Computed values

- Rb2PtTe2 (Immm), holes: r²SCAN + spin-orbit coupling (remark: The undoped crystal's own electrons and holes change the coefficient by 10 μV/K or more up to 10¹⁹ per cm³ at 900 K, and the second set's often at heavier doping and lower temperature too. Those values hang on the gap, and on giving electrons and holes the same relaxation time. r2SCAN usually makes a gap too narrow. HSE06 gives these bands a gap of 1.57 eV) Seebeck coefficient at 300 K (doping 1e+18 per cm³) 716 μV/K, Seebeck coefficient at 300 K (doping 1e+19 per cm³) 518 μV/K, Seebeck coefficient at 300 K (doping 1e+20 per cm³) 320 μV/K, Seebeck coefficient at 300 K (doping 1e+21 per cm³) 127 μV/K